{"compound": "LuScVFe3", "space_group": "R3m", "method": "DFT (r2SCAN)", "cell volume (hexagonal axes) [Å³]": 285.8, "number of formula units Z": 3}
{"compound": "AlNb2B6", "space_group": "P6/mmm", "method": "HSEsol", "cell volume [Å³]": 78.66, "number of formula units Z": 1}
{"compound": "NbMoVCrC2", "space_group": "P4mm", "method": "hybrid DFT (HSE06)", "cell volume (6 atoms) [Å³]": 67.64, "volume per atom [Å³]": 11.27}
{"compound": "YbY2S4", "space_group": "I-42d", "method": "DFT (r2SCAN)", "cell volume (Z = 4) [Å³]": 580.7}
{"compound": "Ag2CdSiO4", "space_group": "I-4", "method": "DFT (r2SCAN)", "cell volume (16 atoms) [Å³]": 212.5}
{"compound": "Ru2HfSi", "space_group": "Cmcm", "method": "DFT (r2SCAN)", "cell volume (16 atoms) [Å³]": 238.2}
{"compound": "BeAl2O4", "space_group": "Pnma", "method": "DFT (r2SCAN)", "cell volume [Å³]": 227.4, "number of formula units Z": 4}
{"compound": "LaWO4", "space_group": "Cmmm", "method": "DFT (r2SCAN)", "cell volume (Z = 2) [Å³]": 173.8}
{"compound": "Ge2ZnO3", "space_group": "C2/m", "method": "SevenNet-l3i5 (machine-learned potential)", "remark": "doubtful: it relaxed to a cell whose proportions differ from the given one's by over 8%", "cell volume [Å³]": 357.1, "number of formula units Z": 4}
{"compound": "Pt2Sn3", "space_group": "P63/mmc", "method": "PET-OMAD-S (machine-learned potential)", "cell volume (Z = 2) [Å³]": 213.0}
{"compound": "selenium trioxide (SeO3)", "space_group": "P2_1/c", "method": "HSE06+D3(BJ)", "cell volume [Å³]": 235.6, "number of atoms in the cell": 16, "volume per atom [Å³]": 14.72}
{"compound": "Cu3SbTe4", "space_group": "P-43m", "method": "optPBE-vdW", "cell volume [Å³]": 234.4, "number of atoms in the cell": 8}
{"compound": "InAl3P3Sb", "space_group": "P3m1", "method": "SevenNet-0 (machine-learned potential)", "cell volume [Å³]": 192.8, "number of formula units Z": 1}
{"compound": "luzonite Ga0.75Al0.25As", "space_group": "P-43m", "method": "r2SCAN+rVV10", "cell volume [Å³]": 180.5, "number of atoms in the cell": 8}
{"compound": "HfTi2S6", "space_group": "P-31m", "method": "optPBE-vdW", "cell volume (9 atoms) [Å³]": 189.4, "volume per atom [Å³]": 21.05}
{"compound": "ScAg3GaBi3", "space_group": "Pm", "method": "r2SCAN+rVV10", "cell volume [Å³]": 1858, "number of formula units Z": 10}
{"compound": "Sr2GeSe4", "space_group": "Ama2", "method": "SevenNet-0 (machine-learned potential)", "cell volume (Z = 4) [Å³]": 843.1}
{"compound": "half-Heusler NbIrGe", "method": "DFT (r2SCAN)", "cell volume [Å³]": 214.6, "number of atoms in the cell": 12}
{"compound": "LaNiGe", "space_group": "Pnma", "method": "DFT (r2SCAN)", "cell volume (Z = 4) [Å³]": 233.9}
{"compound": "MnGeO4", "space_group": "Cmmm", "method": "DFT (r2SCAN)", "cell volume (12 atoms) [Å³]": 111.2, "volume per atom [Å³]": 9.270}
{"compound": "SrAgPoF", "space_group": "P4/nmm", "method": "DFT (r2SCAN)", "cell volume [Å³]": 191.8, "number of atoms in the cell": 8, "volume per atom [Å³]": 23.98}
{"compound": "Cs2HgSe2", "space_group": "Pbam", "method": "optB86b-vdW", "cell volume [Å³]": 400.5, "number of formula units Z": 2}
{"compound": "WHfS4", "space_group": "P-6m2", "method": "r2SCAN+D3(BJ)", "cell volume (6 atoms) [Å³]": 118.9}
{"compound": "lithium tetrachlorogallate (LiGaCl4)", "space_group": "C2/m", "method": "PET-OMat-S+D3(BJ) (machine-learned potential)", "cell volume [Å³]": 252.3, "number of formula units Z": 2}
{"compound": "LiPd2Be", "space_group": "Fm-3m", "method": "DFT (r2SCAN)", "cell volume [Å³]": 186.9, "number of atoms in the cell": 16}
{"compound": "B2 ScCu", "space_group": "Pm-3m", "method": "DFT-PBEsol", "cell volume [Å³]": 33.10, "number of formula units Z": 1}
{"compound": "Sc3Ni2Zn", "space_group": "P4/mmm", "method": "PET-OMat-S (machine-learned potential)", "cell volume [Å³]": 100.7, "number of atoms in the cell": 6}
{"compound": "Cu3HgTe2", "space_group": "C2/m", "method": "r2SCAN+rVV10", "cell volume (Z = 4) [Å³]": 538.3}
{"compound": "Mn3IrRhSe8", "space_group": "Cm", "method": "HISS", "remark": "not the ground state", "cell volume (Z = 2) [Å³]": 585.0}
{"compound": "In3Al4AsBi6", "space_group": "R3m", "method": "GAM", "cell volume (hexagonal axes, 42 atoms) [Å³]": 1551, "volume per atom [Å³]": 36.92}
{"compound": "CaIn2Te2Se2", "space_group": "R-3m", "method": "HSE06+D3", "cell volume (hexagonal axes, Z = 3) [Å³]": 663.0}
{"compound": "In2Ga5P7", "space_group": "R3m", "method": "GFN1-xTB (tight binding)", "cell volume (hexagonal axes, 42 atoms) [Å³]": 977.4}